{"formula": "UAu2", "sg": "P6/mmm", "xc": "r2SCAN meta-GGA", "6d orbital population per U atom (occupied states)": 2.9, "band center ε_6d − EF of occupied U states [eV]": -2.90, "5f orbital population per U atom (occupied states)": 2.9, "band center ε_5f − EF of occupied U states [eV]": -0.84, "5d orbital population per Au atom (occupied states)": 9.5, "band center ε_5d − EF of occupied Au states [eV]": -4.85}
{"formula": "I4/mcm Pt3Ge(101) on P63mc BeO(0001)B, fit 2", "xc": "r²SCAN+rVV10", "shortest nearest-neighbour distance across the interface [Å]": 2.12, "interface dipole barrier [eV]": 1.47}
{"formula": "V12FeGa3", "sg": "Pmmm", "xc": "r2SCAN meta-GGA", "3d orbital population per V atom (occupied states)": 4.0, "band center ε_3d − EF of occupied V states [eV]": -1.58, "3d orbital population per Fe atom (occupied states)": 6.8, "band center ε_3d − EF of occupied Fe states [eV]": -2.42, "4s orbital population per Ga atom (occupied states)": 1.2, "band center ε_4s − EF of occupied Ga states [eV]": -7.35}
{"formula": "BaCoP", "sg": "Cmce", "xc": "r2SCAN meta-GGA", "average volume per atom [Å³ per atom]": 22.5}
{"formula": "AgMn₂GaSe₄", "sg": "I4̄2m", "case": "cell parameters taken from AgZn₂GaSe₄", "xc": "HSE06 hybrid DFT", "highest spin moment of any atom [Bohr magnetons]": 4.476}
{"formula": "YCu₃S₃", "sg": "R3̄", "xc": "r2SCAN meta-GGA", "conduction-band effective mass [m₀]": 0.84}
{"formula": "Na₂CoGeO₄", "sg": "Pmn2₁", "case": "for T = 300 K", "xc": "r²SCAN+U", "median group velocity of heat-carrying phonons along the direction of lowest thermal conductivity [km/s]": 2.2, "median lifetime of heat-carrying phonons along the direction of lowest thermal conductivity [ps]": 19}
{"formula": "Ag2BeSiTe4", "sg": "I-4", "case": "neutral Ag vacancy, Ag-rich", "xc": "r2SCAN meta-GGA", "ΔEf [eV]": 0.47}
{"formula": "Ti₂NbPt", "sg": "Ama2", "xc": "r2SCAN meta-GGA", "density of states at the Fermi level with spin-orbit coupling [per eV per atom]": 0.74, "cohesive energy including spin-orbit coupling [eV per atom]": 5.86}
{"formula": "NbV₆W", "sg": "Amm2", "xc": "r2SCAN meta-GGA", "D(EF) [per eV per atom]": 1.27}
{"formula": "HfTa₂Cu", "sg": "P4/mmm", "xc": "DFT (PBEsol)", "DOS near EF (about ±0.4 eV) [states/eV per atom]": 0.943, "highest zone-center phonon frequency of the computed cell [cm^-1]": 197.9}
{"formula": "ZnIn₄P₄S", "sg": "R3m", "xc": "MS1", "theoretical smallest direct gap [eV]": 0.992}
{"formula": "Na₄TlIn₃O₈", "sg": "R3̄m", "xc": "r2SCAN meta-GGA", "averaged Na self-IFC [N/m]": 58, "averaged Tl self-IFC [N/m]": 244, "averaged In self-IFC [N/m]": 254, "averaged O self-IFC [N/m]": 145}
{"formula": "PbBi6O4(PO4)4", "sg": "P-1", "xc": "r2SCAN meta-GGA", "hole effective mass at 12° from the normal to the bc plane [m₀]": 3.6, "m*h (22° off [011̄]) [m₀]": 3.9, "m*h (11° off [011]) [m₀]": 9.6}
{"formula": "LaCrMoN₄", "sg": "Imm2", "xc": "r2SCAN meta-GGA", "density [g/cm^3]": 6.62, "energy of cohesion [eV per atom]": 5.52, "density of states at the Fermi energy [per eV per atom]": 0.157}
{"formula": "kesterite Cu₂MgSnSe₄", "case": "conduction-band electrons", "xc": "HSE06 + spin-orbit coupling", "peak thermoelectric power factor per relaxation time at 300 K [×10¹⁰ W/(m K² s)]": 3.7, "peak thermoelectric power factor per relaxation time at 600 K [×10¹⁰ W/(m K² s)]": 12, "peak thermoelectric power factor per relaxation time at 900 K [×10¹⁰ W/(m K² s)]": 22}
{"formula": "YC₂/AlN(101̄0) stack", "xc": "r2SCAN meta-GGA", "interfacial energy σ [J/m2]": 1.45}
{"formula": "Mg11V5O16", "sg": "Pm", "xc": "r²SCAN+U", "density [g/cm^3]": 4.23, "energy relative to competing phases [meV/atom]": 5}
{"formula": "CaGeSeO₆", "sg": "P312", "xc": "r2SCAN meta-GGA", "maximum thickness-shear-mode (TSM) coupling coefficient k² [%]": 0.2, "max. e31,f (clamped film) [C m⁻²]": 0.22, "largest piezoelectric energy harvesting (PEH) figure of merit [GPa]": 0.5}
{"formula": "Cr3N", "sg": "P312", "case": "neutral Cr vacancy, 24-atom cell, N-rich", "xc": "HSE06 hybrid DFT", "remark": "doubtful: it includes the strain energy of another functional's geometry", "ΔEf [eV]": 1.31}
{"formula": "MoFe₄Cu", "sg": "F4̄3m", "xc": "r2SCAN meta-GGA", "elastic shear modulus [GPa]": 104, "modulus of elasticity [GPa]": 260, "ν": 0.25, "density [g/cm^3]": 8.66, "bulk modulus [GPa]": 174, "universal elastic anisotropy (AU)": 0.21}
{"formula": "ScAuGe", "sg": "F4̄3m", "xc": "r2SCAN meta-GGA", "theoretical minimum vertical gap between the valence and conduction bands [eV]": 0.99, "theoretical band gap with SOC [eV]": 0.23}
{"formula": "Y₁₂Ni₆Ge", "sg": "Im3̄", "xc": "r2SCAN meta-GGA", "remark": "the magnetic order is undecided", "maximum atomic magnetic moment μ_max [Bohr magnetons]": 0.06, "volume magnetization μ0M [T]": 0.04, "magnitude of the spin polarisation P at the Fermi energy [%]": 11}
{"formula": "irarsite (IrAsS)", "sg": "P2₁3", "xc": "HSE06 hybrid DFT", "electronic part of the relative permittivity (εel)": 12.6, "real part of the refractive index": 3.55, "linear birefringence": 0.000, "below-bandgap Fresnel reflectance": 0.314, "electronic polarizability αe [Å³ per formula unit]": 9.30}
{"formula": "C₆H₆AgNO₃S", "sg": "P2₁/c", "case": "F_O, 4e (0.11, 0.5, 0.76)", "xc": "HSE06 hybrid DFT", "(+1/-1) transition level above the valence band [eV]": 1.77, "(+1/-1) transition level below the conduction band [eV]": 2.46}
{"formula": "Hf2Te3", "sg": "R-3", "xc": "r²SCAN+rVV10", "bulk modulus K [GPa]": 62}
{"formula": "CrF₃", "sg": "R3̄c", "experimental value": "formation enthalpy = -266 kcal/mol (298 K)", "xc": "r2SCAN meta-GGA", "ΔEf [eV per atom]": -3.12}
{"formula": "NdPdTl", "sg": "P6̄2m", "xc": "r2SCAN meta-GGA", "plasma frequency [eV]": 3.33, "square root of the mean-square Fermi velocity [×10⁵ m/s]": 3.77, "ρ0λ product [×10⁻¹⁶ Ω m²]": 19.4, "ħω_p,min [eV]": 2.84, "max. plasma freq. [eV]": 4.14, "resistivity–mean free path product along the best axis [×10⁻¹⁶ Ω m²]": 11.9}
{"formula": "LaCo₂Sb₂", "sg": "P4/nmm", "xc": "r2SCAN meta-GGA", "bulk modulus K [GPa]": 107}
{"formula": "BaPt₂As₂", "sg": "I4/mmm", "xc": "r²SCAN+DMFT at 600 K with a fixed double counting", "DMFT magnetic-ion character of the band-edge states (lesser of the two edge values, 0 if there is no gap or a broad band defines it) [%]": 0.00}
{"formula": "La₂Pd₂GeAs", "sg": "P6̄m2", "case": "under an applied pressure of 1 GPa", "xc": "r2SCAN meta-GGA", "average volume per atom [Å³ per atom]": 22.6}
{"formula": "Fr₂AgBr₆", "sg": "Fm3̄m", "xc": "PET-MAD-S 1.6 (machine-learned potential)", "ΔEf [eV per atom]": -1.15}